Within PBEsol+DMFT, the (001) facet of cubic Al$_{12}$Cr (No. 204) (11.2 Å thin film) is found to have an electronic heat capacity coefficient γ of 19.27 mJ/(mol K²).

Within r2SCAN, tetragonal CaIr$_{2}$Ni$_{4}$ (No. 139) is found to have an energy above hull of 102 meV/atom, a cohesive energy of 5.12 eV/atom, a states at Fermi level of 0.69 per eV per atom, an unenhanced Sommerfeld coefficient of 11.48 mJ/(mol K²), a density of 11.39 g/cm³ and a formation energy with spin-orbit coupling of -0.139 eV/atom.

YPt6Ge (P4/mmm) was studied in r2SCAN, where its energy above hull equals 107 meV/atom, its cohesive energy equals 5.89 eV/atom, its states at Fermi level equals 0.47 per eV per atom, its unenhanced Sommerfeld coefficient equals 8.96 mJ/(mol K²), its density equals 17.06 g/cm³ and its formation energy with spin-orbit coupling equals -0.589 eV/atom.

tetragonal CCoCuY$_{2}$ (No. 123) was studied in r2SCAN, where its energy above hull equals 1 meV/atom, its cohesive energy equals 5.21 eV/atom, its states at Fermi level equals 0.42 per eV per atom, its unenhanced Sommerfeld coefficient equals 5.00 mJ/(mol K²) and its density equals 5.91 g/cm³.